- Na3MoO3N (Pmn21), electrons: r2SCAN + SOC Seebeck coefficient at 900 K and a carrier concentration of 1e+18 cm⁻³ -825 μV/K, Seebeck coefficient at 900 K and a carrier concentration of 1e+19 cm⁻³ -626 μV/K, Seebeck coefficient at 900 K and a carrier concentration of 1e+20 cm⁻³ -428 μV/K, Seebeck coefficient at 900 K and a carrier concentration of 1e+21 cm⁻³ -231 μV/K
- NbMo3CN3 (No. 156): r2SCAN+SOC volume per atom 10.3 Å3/atom